Computed values

Formula & Space group & Case & Theory & Remark & Result \\
\hline
Ba$_4$B$_2$ON$_4$ & Cmce & $\mathrm{v_{Ba}}$, on the 8f position with (x, y, z) = (0, 0.19, 0.31) & DD-RSH-CAM & - & transition level ε(+4/+3) measured from the VBM 0.73 eV; transition level ε(+4/+3) measured down from the CBM 4.17 eV \\
L10 CoNi & P4/mmm & - & r2SCAN meta-GGA & - & DOS at the Fermi level 0.62 per eV per atom \\
GaPtNiRu & F$\bar{4}$3m & lattice fixed to that of RuNiPtAl & DFT (PBEsol) & - & net magnetization 0.00 μ_B/atom \\
Cs2ThI5Cl & I4mm & - & r²SCAN+rVV10 shifted to the HSE06 gap & - & long-wavelength index of refraction 1.95; high-frequency dielectric constant ε$_∞$ 3.78; n(589 nm) 2.02; birefringence Δn at long wavelengths 0.034; birefringence at a wavelength of 589 nm 0.041; constringence 17 \\
SnCo$_2$Zr$_2$ & P4/mbm & - & r2SCAN meta-GGA & - & 11 component of the elastic stiffness tensor in Voigt notation 224 GPa; 12 component of the elastic stiffness tensor in Voigt notation 84.7 GPa; 13 component of the elastic stiffness tensor in Voigt notation 95.3 GPa; 33 component of the elastic stiffness tensor in Voigt notation 189 GPa; 44 component of the elastic stiffness tensor in Voigt notation 86.3 GPa; 66 component of the elastic stiffness tensor in Voigt notation 75.9 GPa \\
V4C2SbS & P-6m2 & - & r2SCAN meta-GGA & - & cell volume per atom 12.4 Å³ per atom \\
CoCaP & C2/m & - & r2SCAN meta-GGA & - & Ca-site V$_{zz}$ -2.07 ×10²¹ V/m²; EFG asymmetry parameter η at the Ca site 0.56; absolute value of the nuclear quadrupole coupling constant of calcium 2.05 MHz; highest Ca NQR frequency 0.424 MHz; Co-site V$_{zz}$ -3.39 ×10²¹ V/m²; EFG asymmetry parameter η at the Co site 0.53 \\
AlGaCuTi & Pmmm & - & r2SCAN meta-GGA & - & enthalpy of formation -0.41 eV atom⁻¹ \\
YNbO$_4$ (yttrium orthoniobate) & I4$_1$/amd & [100]–[001] shear strain: +3% & DFT (PBEsol) & - & lowest zone-centre optic mode frequency (negative when imaginary) 82.14 1/cm; direction-averaged optical dielectric constant 4.085; n$_{avg}$ (long-wavelength limit, mean over directions) 2.021 \\
MgSb2 & Immm & - & r²SCAN+rVV10 & - & shear modulus μ 27 GPa; Young's modulus E 71 GPa \\
orthorhombic germanium(II) selenide & - & carriers: electrons & HSE06 hybrid DFT & - & smallest vertical energy difference, up to 5 eV, between the electron band and the next band near the conduction band edge in HSE06 0.92 eV; maximum-to-minimum ratio of the conduction-band effective mass in the layer plane, calculated with HSE06 5.4; lightest in-plane electron effective mass (HSE06) 0.11 m₀ \\
Cu$_2$U$_2$As$_3$O & P4/nmm & - & r2SCAN meta-GGA & - & absolute value of the nuclear quadrupole coupling constant of oxygen 0.374 MHz; highest O NQR frequency 0.112 MHz \\
monoclinic hafnium(IV) oxide & P2$_1$/c & $\mathrm{F_{O}}$–$\mathrm{N_{O}}$ & r2SCAN meta-GGA & F_O–N_O(+6) may not be converged & transition level ε(+6/+5) measured from the VBM -0.36 eV \\
Au$_3$Ag$_4$Pd$_2$ & C2/m & - & r2SCAN meta-GGA & metallic, and in good metals electrons carry most of the heat & bulk/shear modulus ratio 3.81; longitudinal elastic wave velocity (v$_l$) 3.68 km/s; speed of sound (transverse waves) 1.62 km/s; average speed of sound 1.83 km/s; characteristic Debye temperature Θ 213 K; theoretical minimum κ$_L$ 0.59 W/mK \\
AgYSe$_2$(001) surface & P$\bar{4}$2$_1$m & 12.8 Å thick & DFT (PBEsol) & - & surface electron affinity 3.83 eV \\
Cu$_2$BaP$_2$ & P4/nmm & ε$_{biax}$ = +1.5% in the (001) plane & MS-B86bl & - & DOS near E$_F$ (about ±0.2 eV) 0.396 states/eV per atom \\
HfTiMn4 & R3m & double counting: fixed, bands: r2scan, kelvin: 600 & r²SCAN+DMFT at 600 K with a fixed double counting, paramagnetic & - & gap in the paramagnetic DMFT spectral function 0.0 eV; largest long-lived local moment along one axis in paramagnetic DMFT 0.89 μB; largest single-axis instantaneous local moment from dynamical mean-field theory 2.23 μB \\
RbTlSe2 & I4/mcm & - & r²SCAN+rVV10 & - & Se-site V$_{zz}$ -30.8 ×10²¹ V/m²; EFG asymmetry parameter η at the Se site 0.38 \\
Ga$_3$CuPd$_{12}$ & P4/mmm & - & r2SCAN meta-GGA & - & Cu-site V$_{zz}$ 0.81 ×10²¹ V/m²; EFG asymmetry parameter η at the Cu site 0.00; absolute value of the nuclear quadrupole coupling constant of copper 4.30 MHz; highest Cu NQR frequency 2.15 MHz \\
Mn$_2$Te$_3$ & P$\bar{3}$1c & - & r²SCAN with spin-orbit coupling in second variation & - & orbital magnetic moment of the most magnetic atom (r2SCAN) 0.033 μB \\
Ni$_9$MnSc$_2$ & P4/mmm & - & r2SCAN meta-GGA & - & Mn–Ni nearest-neighbor distance 2.50 Å; nearest-neighbour spacing d(Ni–Ni) 2.50 Å; Sc–Ni nearest-neighbor distance 2.57 Å \\
SnS & P212121 & at 300 K & r²SCAN+rVV10 & - & lattice thermal conductivity κ$_L$ of an individual 100 nm crystallite along the a axis 1.1 W/mK; κ$_L$ along b in a single 100 nm grain 0.94 W/mK; lattice thermal conductivity along the c axis within a single 100 nm grain 0.95 W/mK \\
BaIn2Sb2 & R-3m & - & r²SCAN+rVV10 & - & color coordinate L* 73; CIELAB a* 0.00; b* coordinate in CIELAB colour space -3; C* value in CIELAB color space 3 \\
PaRb$_2$I$_4$Br$_2$ & C2/m & - & r²SCAN+rVV10 & - & electron effective mass m* 38.00 m₀ \\
CuBSe$_2$(110) surface & C2/m & a half-occupied layer of Cu termination above Se & r2SCAN meta-GGA & - & surface energy σ 0.30 J/m2 \\
FeNa$_2$F$_5$ & C2/c & - & HSE06 hybrid DFT & - & computed lowest direct bandgap 4.98 eV \\
Ga$_{16}$AuNi$_7$S$_{32}$ & C2/m & - & r²SCAN+rVV10 & - & D$_{calc}$ 4.16 g/cc; energy above the convex hull of competing phases 25 meV atom⁻¹; energy of cohesion 4.01 eV atom⁻¹ \\
Tl$_2$CsSbCl$_6$ & R3 & - & r²SCAN+rVV10 & - & DOS-weighted average of E − E$_{VBM}$ over occupied Sb 5s states -7.09 eV; per-atom electron population of the occupied Sb(5p) states 1.9; per-atom electron population of the occupied Cl(3p) states 5.5; DOS-weighted average of E − E$_{VBM}$ over occupied Cl 3p states -2.08 eV \\
GaN–P$_{0.9}$Al$_{0.1}$O$_{2.4}$ interface & - & - & r²SCAN with hybrid band edges & a learned potential made the glass & VBO (semiconductor relative to the insulator) 1.03 eV \\
Cs4Pm3BiS8 & R-3m & - & r²SCAN+rVV10 & 4f levels left out & formation energy relative to the convex hull 0.0 meV atom⁻¹; D$_{calc}$ 4.90 g/cc; E$_{form}$ (SOC) -1.823 eV atom⁻¹ \\
ordered BeGe$_{0.5}$Si$_{0.5}$N$_2$(110) surface & I$\bar{4}$ & BeGeN$_2$ termination above BeSiN$_2$, from the bulk band edges & HSE06 hybrid DFT & - & surface electron affinity 2.46 eV \\
W$_2$Hf$_2$C$_3$ & C2/m & - & r2SCAN meta-GGA & - & ρλ product along the least favorable axis 18.5 ×10⁻¹⁶ Ω m² \\